PBEsol predicts that Ga3PAsSb (P3m1, No. 156) has a unit cell volume of 284.2 Å³, a number of atoms in the cell of 12 and a volume per atom of 23.69 Å³.